Within r2SCAN, BaPd4P2 (#65) is found to have a conventional cell volume of 268.8 Å³ and a number of atoms in the cell of 14.
Within GFN1-xTB (tight binding), Pb4CdSe5 (#139) is found to have a unit cell volume of 518.8 Å³ and a number of formula units Z of 2.
Within PET-MAD-S 1.6 (machine-learned potential), GaAl4BP6 (#8) is found to have a conventional cell volume (Z = 2) of 455.6 Å³.
Y4ZrN5 (#87) was studied in r2SCAN, where its volume of the conventional unit cell equals 279.8 Å³ and its number of atoms in the cell equals 20.